{"compound": "CuI", "space_group": "Cmcm", "method": "optB86b-vdW", "unit cell volume (Z = 4) [Å³]": 227.8}
{"compound": "PdNb2S4Te2", "space_group": "C2/m", "method": "rVV10", "cell volume V (18 atoms) [Å³]": 404.7, "volume per atom [Å³]": 22.48}